Nb1 Ni9 Sc2 [P6<sub>3</sub>/mmc] by DFT (r2SCAN) -> volume 12.2 Å³/atom
ordered Hg<sub>0.2</sub>Cd<sub>0.8</sub>Te [R3m] by HSE06 + SOC -> undoped Seebeck coefficient (600 K) -468 μV/K, undoped Seebeck coefficient (900 K) -326 μV/K
Al2 La3 Si2 [Immm] by DFT (r2SCAN) -> bulk modulus 68 GPa
Ag1 Nb2 S4 Sn1 [P-3m1] by DFT (r2SCAN) -> reflectance (450 nm) 37 %, reflectance (550 nm) 32 %, reflectance (633 nm) 40 %, reflectance (650 nm) 41 %
Hf2 Se3 [R-3] by DFT (r2SCAN) -> elastic constant (C11) 127 GPa, elastic constant (C12) 33.9 GPa, elastic constant (C13) 56.2 GPa, elastic constant (C33) 124 GPa, elastic constant (C44) 59.3 GPa, elastic constant (C14) 0.1 GPa
Ag1 Y3 Zn3 [C2/m] by DFT (r2SCAN) -> electrons per atom (filled shells, Y 4d) 2.3, band centre from the Fermi level (filled shells, Y 4d) -1.49 eV, electrons per atom (filled shells, Ag 4d) 9.8, band centre from the Fermi level (filled shells, Ag 4d) -5.24 eV, electrons per atom (filled shells, Zn 3d) 9.9, band centre from the Fermi level (filled shells, Zn 3d) -7.26 eV
Fe1 O4 Os1 [P2/c] by DFT (r2SCAN) -> largest atomic moment 3.69 μB, magnetisation 0.37 T, lead of parallel spins over the best other order 21 meV per magnetic atom
monoclinic HfO<sub>2</sub> [P2<sub>1</sub>/c], Y-Mg pair (YHf–MgHf) by DFT (r2SCAN) -> transition level above valence band (0/-1) 0.39 eV, transition level above valence band (-1/-3) 0.75 eV
Pt1 Se2 [P-3m1] by HSEsol (remark: without LO-TO splitting) -> top optical phonon 245 cm-1
O4 S1 Zn1 [Pnma], Li interstitial (Li<sub>i</sub>) by r2SCAN with HSE06 band edges (remark: further charges may be stable; By its imaginary polar vibration the perfect crystal would distort at 0 K, and these numbers are for the undistorted form) -> unpaired electrons (charge +1) 0.00, unpaired electrons (charge 0) 1
Hg1 In4 Se1 Te2(001) slab [P2/m], a half-occupied layer of In termination above HgTe by r2SCAN+rVV10 -> work function 4.17 eV
Pb2 Sn1 Sr1 Te4 [P4/mmm] by DFT-PBEsol -> lowest optical phonon at the zone centre (negative if imaginary) 17.60 cm⁻¹